DFT results

Calculations on NbVN2 (P-6m2) with DFT (PBEsol) yield a cell volume V (Z = 1) of 37.71 Å³ and a volume per atom of 9.428 Å³.
With Tersoff (force field), we obtain for trigonal ordered Ge0.25Si0.75 (No. 156) a conventional cell volume of 82.56 Å³ and a number of atoms in the cell of 4.
With PET-MAD-S 1.6 (machine-learned potential), we obtain for Sc4AuZn3 (P4/mmm) a unit cell volume (8 atoms) of 150.1 Å³.
Calculations on orthorhombic Ni2SnSb (No. 59) with r2SCAN meta-GGA yield a cell volume V of 136.0 Å³ and a number of formula units Z of 2.
With r2SCAN meta-GGA, we obtain for cubic RuBiO3 (No. 221) a unit cell volume of 61.73 Å³, a number of formula units Z of 1 and a volume per atom of 12.35 Å³.
With DFT (PBE), we obtain for Cs4LiSiO4 (P-4) a unit cell volume (Z = 1) of 460.5 Å³.
With PBEsol+D3, we obtain for Na2HOBr (P21/m) a unit-cell volume (Z = 2) of 159.9 Å³ and a volume per atom of 15.99 Å³.
With rev-vdW-DF2, we obtain for trigonal Nb2ZrC3 (No. 164) a cell volume V (6 atoms) of 71.11 Å³ and a volume per atom of 11.85 Å³.
With HSE06 hybrid DFT, we obtain for Mg3MnFe2Pt6 (Cmmm) (remark: not the ground state) a unit-cell volume of 364.8 Å³, a number of atoms in the cell of 24 and a volume per atom of 15.20 Å³.
With PET-OMat-S (machine-learned potential), we obtain for trigonal AuGaBi2 (No. 156) a unit cell volume of 134.3 Å³ and a number of formula units Z of 1.
Calculations on MgZrF6 (R-3) with r2SCAN+rVV10 yield a unit-cell volume (hexagonal axes, 24 atoms) of 328.1 Å³.
With r2SCAN+rVV10, we obtain for hexagonal ZrZnBi2 (No. 183) a unit cell volume of 318.0 Å³ and a number of formula units Z of 3.